{"formula": "Hf₃Ba₄O₁₀", "sg": "No. 139", "case": "p-type transport", "xc": "HSE06 + spin-orbit coupling", "Seebeck coefficient at 600 K (doping 1e+18 per cm³) [μV/K]": 817, "Seebeck coefficient at 600 K (doping 1e+19 per cm³) [μV/K]": 618, "Seebeck coefficient at 600 K (doping 1e+20 per cm³) [μV/K]": 420, "Seebeck coefficient at 600 K (doping 1e+21 per cm³) [μV/K]": 223}
{"formula": "Na2ZnSiS4", "sg": "I-4", "xc": "DFT-PBEsol", "lowest optical phonon at the zone centre (negative if imaginary) [cm⁻¹]": 76.55, "mean electronic relative permittivity": 4.544, "long-wavelength refractive index (mean over directions)": 2.132, "birefringence (extraordinary less ordinary index)": -0.011}
{"formula": "Zn₂GeTe₄", "sg": "No. 121", "xc": "r2SCAN + spin-orbit coupling", "remark": "The undoped crystal's own electrons and holes change the coefficient by 10 μV/K or more up to 10¹⁸ per cm³ at 600 K and up to 10¹⁹ at 900 K, and the second set's often at heavier doping and lower temperature too. Those values hang on the gap, and on giving electrons and holes the same relaxation time. r2SCAN usually makes a gap too narrow. HSE06 gives these bands a gap of 0.88 eV", "undoped carriers of each sign (300 K) [per cm³]": 8e+14, "undoped carriers of each sign (600 K) [per cm³]": 3.2e+17, "undoped carriers of each sign (900 K) [per cm³]": 3.5e+18}
{"formula": "GeSi₂As₃", "sg": "No. 12", "xc": "r2SCAN+rVV10", "elastic constant (C11) [GPa]": 37.6, "elastic constant (C12) [GPa]": 24.8, "elastic constant (C13) [GPa]": 18.8, "elastic constant (C22) [GPa]": 147, "elastic constant (C23) [GPa]": 12.8, "elastic constant (C33) [GPa]": 96.8}
{"formula": "C₄O₂S₄", "sg": "No. 14", "xc": "HSE06+D3", "calculated band gap [eV]": 3.55}
{"formula": "Zn₅Ir₂Rh", "sg": "No. 139", "xc": "DFT (r2SCAN)", "plasma frequency [eV]": 4.73, "rms Fermi velocity [×10⁵ m/s]": 6.50, "resistivity times mean free path [×10⁻¹⁶ Ω m²]": 14.8, "lowest plasma frequency [eV]": 3.85, "highest plasma frequency [eV]": 5.12, "resistivity times mean free path along best axis [×10⁻¹⁶ Ω m²]": 12.9}
{"formula": "BiIn₆Ba₂Sb", "sg": "No. 38", "xc": "DFT (r2SCAN)", "lattice constant a [Å]": 6.894, "lattice constant b [Å]": 6.918, "lattice constant c [Å]": 13.70, "density [g/cm³]": 6.582, "mean distance to the nearest neighbour [Å]": 3.100}
{"formula": "BaNdInO4", "sg": "P21/c", "xc": "DFT (r2SCAN)", "quadrupole coupling size (In) [MHz]": 114, "highest NQR line (In) [MHz]": 17.8}
{"formula": "AuRbTe₄", "sg": "No. 15", "xc": "r2SCAN+rVV10", "energy of formation [eV per atom]": -0.36}
{"formula": "C12H4Cl4S4", "sg": "P21/c", "case": "at 3 GPa", "xc": "r2SCAN+D3(BJ)-ATM", "calculated smallest direct gap [eV]": 2.402}
{"formula": "V₂Ba₃O₈", "sg": "No. 166", "case": "+1% equibiaxial strain in (0001)", "xc": "G0W0+BSE", "binding energy of the lowest direct exciton [eV]": 1.971, "energy of the lowest bright exciton [eV]": 4.519, "refractive index at 589 nm with excitons": 1.926}
{"formula": "PbCs₂Br₂F₂", "sg": "No. 139", "xc": "hybrid DFT (HSE06)", "calculated least direct gap [eV]": 4.21, "calculated band gap with spin-orbit coupling [eV]": 3.34, "calculated least direct gap with spin-orbit coupling [eV]": 3.34}